Computed values

triclinic Ca12(SeO)(O2)5F12 (P1, triclinic) by r²SCAN → net magnetic moment 0.00 μB per formula unit
hexagonal Lu5CuPb3 (P6_3/mcm, hexagonal) by r²SCAN → net magnetic moment 0.00 μB per formula unit
monoclinic Ag7SeS3 (Cm, monoclinic) by r²SCAN → net magnetic moment 0.00 μB per formula unit
orthorhombic HfZrNi2 (Pmc2_1, orthorhombic) by r²SCAN → net magnetic moment 0.00 μB per formula unit
bixbyite indium sesquioxide (Ia-3, cubic) by r2SCANh → net magnetic moment 0.00 μB per formula unit
hexagonal Co3Al (P-6m2, hexagonal) by PBEsol (remark: another spin order may be lower) → net magnetic moment 3.89 μB per formula unit
TiOF (R-3m) by SCAN (remark: another spin order may be lower) → net magnetic moment 1.00 μB per formula unit
orthorhombic Nb6Si5 (Ccce, orthorhombic) by r²SCAN → net magnetic moment 0.00 μB per formula unit
tetragonal Al4Ge4Si3As5 (P-4m2, tetragonal) by r²SCAN → net magnetic moment 0.00 μB per formula unit
tetragonal Fe4Ir (I4/m, tetragonal) by r²SCAN → net magnetic moment 12.02 μB per formula unit
CaCo2Si2 (I4/mmm) by r²SCAN → net magnetic moment 0.00 μB per formula unit
Pb2Ac2O7 (Fd-3m) by r²SCAN → net magnetic moment 0.00 μB per formula unit
trigonal LiY2O2N (P-3m1, trigonal) by r²SCAN → net magnetic moment 0.00 μB per formula unit